Calculated properties

Crystal & Space group & System & Functional & Transverse speed of sound in a polycrystal [km/s] & Elastic Debye temperature [K] \\
\hline
Al₄SnSiTe₂ & No. 82 & - & SevenNet-0 (machine-learned potential) & 2.046 & 222.4 \\
ScIn2AuO6 & P-1 & - & DFT-PBEsol & 2.750 & 401.0 \\
MnCo₄Pd₄ & No. 139 & same cell size and shape as MnCo₄Ni₄ & DFT-r2SCAN & 3.264 & 492.6 \\
Au₂SnS₃ & No. 9 & - & DFT-PBEsol & 1.131 & 133.4 \\
Rb₄In₄Po₃Te & No. 8 & - & PET-MAD-S 1.6 (machine-learned potential) & 1.437 & 137.8 \\
CdHg₂Se₃ & No. 36 & - & PET-OMAD-S+D3(BJ) (machine-learned potential) & 1.226 & 136.7 \\